Computed values

| Crystal | Symmetry | Case | Theory | Seebeck coefficient at 600 K (doping 1e+18 per cm³) [μV/K] | Seebeck coefficient at 600 K (doping 1e+19 per cm³) [μV/K] | Seebeck coefficient at 600 K (doping 1e+20 per cm³) [μV/K] | Seebeck coefficient at 600 K (doping 1e+21 per cm³) [μV/K] |
|---|---|---|---|---|---|---|---|
| Ga2TeS2 | I41md | holes | r2SCAN + SOC | 744 | 546 | 352 | 170 |